Computed values

r2SCAN meta-GGA run on ordered Mg₀.₅Hg₀.₅SiP₂ in I-4, No. 82 finished: ρ = 4.01 g/cm3, energy above the lowest-energy combination of other phases = -5 meV per atom, atomisation energy per atom = 3.46 eV/atom
r2SCAN meta-GGA run on D022 Al₃Nb in I4/mmm, No. 139 finished: ρ = 4.58 g/cm3, energy above the lowest-energy combination of other phases = -79 meV per atom, atomisation energy per atom = 4.78 eV/atom, total density of states (TDOS) at E_F = 0.13 per eV per atom [expt.: Al3Nb (DO22, I4/mmm): density = 4.5 g/cm³ (approximate)]
r²SCAN+rVV10 run on Sn₄SiS₆ in Cc, No. 9 (remark: elastically unstable) finished: ρ = 3.83 g/cm3
r²SCAN+rVV10 run on MgSrCl₄ in I4₁/a, No. 88 finished: ρ = 2.74 g/cm3, energy above the lowest-energy combination of other phases = 32 meV per atom, atomisation energy per atom = 4.05 eV/atom
DFT (PBEsol) run on NdSF in Cmme, No. 67 finished: ρ = 6.298 g/cm3, mean nearest-neighbour (NN) spacing = 2.610 Å, lattice parameter a = 5.502 Å, b = 5.504 Å, c lattice constant = 6.802 Å, S-site bond length averaged over the 13 nearest neighbours = 3.100 Å [expt.: NdSF (tetragonal PbFCl type, P4/nmm): density = 6.23 g/cm³ (X-ray density)]
r2SCAN meta-GGA run on LiMgTi2TaC2O3 in P3m1 finished: ρ = 6.18 g/cm3, energy above the lowest-energy combination of other phases = 50 meV per atom, atomisation energy per atom = 6.49 eV/atom, total density of states (TDOS) at E_F = 0.15 per eV per atom
r2SCAN meta-GGA run on ordered Ga₀.₅Al₀.₅As₀.₅P₀.₅ in R3m, No. 160 finished: ρ = 3.89 g/cm3, energy above the lowest-energy combination of other phases = 15 meV per atom, atomisation energy per atom = 3.76 eV/atom
r²SCAN+rVV10 run on Ba3In2O6 in I4/mmm finished: ρ = 6.49 g/cm3, energy above the lowest-energy combination of other phases = -20 meV per atom, atomisation energy per atom = 5.12 eV/atom